Computed values

r2SCAN+rVV10 predicts that In7SnBi2 (P-1) has a volume of the unit cell (10 atoms) of 276.8 Å³. PET-OMAD-S (machine-learned potential) predicts that MgLa2Ir3Ga4 (P-4m2) has a volume of the unit cell (Z = 1) of 191.3 Å³. r2SCAN predicts that Mo4ReP5 (P-6m2) has a volume of the unit cell of 143.4 Å³, a number of formula units Z of 1 and a volume per atom of 14.34 Å³. r2SCAN gives CaEuN2 (C2/m) a volume of the unit cell (16 atoms) of 279.2 Å³.